First-principles data

V3S in #133, Cu in dilute solid solution
functional: r²SCAN
remark: it replaces S
heat of solution at saturation: 0.22 eV
change of volume: 3.4 Å³ per solute atom

Ag2GeTe3 in #36
functional: r2SCAN+rVV10
electron density of states mass: 0.096 m_e
effective density of conduction states at 300 K: 7.5e+17 per cm³
distance to the next conduction band: 0.49 eV
hole mass: 0.62 m_e
hole density of states mass: 1.1 m_e
effective density of valence states at 300 K: 2.7e+19 per cm³

BeSiP2 in I-42d, P on Si's site
functional: r2SCAN with HSE06 band edges
unpaired electrons (charge +1): 0.00
unpaired electrons (charge 0): 1

CaPtTeO6 in #149
functional: r²SCAN
distance to the next valence band: 0.09 eV

tetragonal beta-Bi2O3, Li interstitial (Li(i))
functional: HSE
transition level above valence band (+1/0): 2.68 eV
transition level below conduction band (+1/0): 0.00 eV

Rh2CoNiAl4 in P4mm
functional: PET-OMat-S (machine-learned potential)
formation energy: -0.84 eV per atom

Y3GaO6 in Cmc21
functional: r²SCAN
bulk modulus: 150 GPa

NaUSn2S6 in R3
functional: r2SCAN+rVV10 shifted to the HSE06 gap
calculated onset above band gap: 0.21 eV
onset of direct absorption at 10 per μm: 1.18 eV
direct absorption at 589 nm: 12 per μm
efficiency of an ideal solar cell 0.5 μm thick by direct absorption: 25.0 %